DFT results

SrSnO3(001)/Ga2AsP(100) [zincblende (110)] heterostructure; r²SCAN+rVV10 with HSE06 band edges; valence band discontinuity ΔE_v (positive if higher in the film) -3.44 eV; conduction band discontinuity ΔE_c (positive if higher in the film) -1.63 eV
MgNb2O6(010)/cubic ZrO2(110) heterostructure; r²SCAN+rVV10 with HSE06 band edges; valence band discontinuity ΔE_v (positive if higher in the film) -0.75 eV; conduction band discontinuity ΔE_c (positive if higher in the film) -0.57 eV
Pnma MoO3(100) on I-42d CuAlTe2(001); r²SCAN+rVV10 with HSE06 band edges; valence band discontinuity ΔE_v (positive if higher in the film) -2.14 eV; conduction band discontinuity ΔE_c (positive if higher in the film) -1.05 eV
Fd-3m C(110) on F-43m TiNiSn(110); r²SCAN+rVV10 with HSE06 band edges; valence band discontinuity ΔE_v (positive if higher in the film) -0.01 eV; conduction band discontinuity ΔE_c (positive if higher in the film) 4.70 eV
GaSb(110)/CuInTe2(110) heterostructure; r²SCAN+rVV10 with HSE06 band edges; valence band discontinuity ΔE_v (positive if higher in the film) 0.36 eV
BaSi2O5(100)/GeSe(100) heterostructure; r²SCAN+rVV10 with HSE06 band edges; valence band discontinuity ΔE_v (positive if higher in the film) -1.96 eV; conduction band discontinuity ΔE_c (positive if higher in the film) 3.39 eV
Sr3Ti2O7(001)/SrS(100) heterostructure; r²SCAN+rVV10 with HSE06 band edges; valence band discontinuity ΔE_v (positive if higher in the film) 0.0592 eV; conduction band discontinuity ΔE_c (positive if higher in the film) 0.0952 eV
Al6Ge5(11-20)/Ba2NF(0001) heterostructure; r²SCAN+rVV10 with HSE06 band edges; valence band discontinuity ΔE_v (positive if higher in the film) 0.470 eV; conduction band discontinuity ΔE_c (positive if higher in the film) -0.562 eV
ZnSe(110)/CuGaSe2(110) heterostructure; r²SCAN+rVV10 with HSE06 band edges; valence band discontinuity ΔE_v (positive if higher in the film) -0.712 eV; conduction band discontinuity ΔE_c (positive if higher in the film) 0.265 eV; vs experiment: the interface of ZnSe with CuGaSe2 (chalcopyrite): valence band offset = 0.6 eV (in size, XPS)
R3m InSe(0001) on F-43m CdS(111)A; r²SCAN+rVV10 with HSE06 band edges; valence band discontinuity ΔE_v (positive if higher in the film) -0.212 eV; conduction band discontinuity ΔE_c (positive if higher in the film) -1.20 eV
Fm-3m BaO(100) on R-3 BiI3(0001); r²SCAN+rVV10 with HSE06 band edges; valence band discontinuity ΔE_v (positive if higher in the film) 1.75 eV
P4mm BaTiO3(110) on I41/amd NbBO4(100); r²SCAN+rVV10 with HSE06 band edges; valence band discontinuity ΔE_v (positive if higher in the film) -0.36 eV; conduction band discontinuity ΔE_c (positive if higher in the film) -1.38 eV
CaF2(111)/Ag3PS4(010) heterostructure; r²SCAN+rVV10 with HSE06 band edges; valence band discontinuity ΔE_v (positive if higher in the film) -3.99 eV; conduction band discontinuity ΔE_c (positive if higher in the film) 3.20 eV
R-3c Al2O3(11-23) on P42/mbc SeO2(100); r²SCAN+rVV10 with HSE06 band edges; valence band discontinuity ΔE_v (positive if higher in the film) 3.01 eV; conduction band discontinuity ΔE_c (positive if higher in the film) 6.19 eV
R-3m KLaS2(10-14) on Fm-3m SrS(100); r²SCAN+rVV10 with HSE06 band edges; valence band discontinuity ΔE_v (positive if higher in the film) -0.0867 eV; conduction band discontinuity ΔE_c (positive if higher in the film) -0.0576 eV
AlSb(110)/GaSb(110) heterostructure; r²SCAN+rVV10 with HSE06 band edges; valence band discontinuity ΔE_v (positive if higher in the film) -0.49 eV; conduction band discontinuity ΔE_c (positive if higher in the film) 0.45 eV; vs experiment: the interface of GaSb with AlSb: valence band offset = 0.4 eV (in size), conduction band offset = 0.5 eV (AlSb's edge is the higher, superlattice)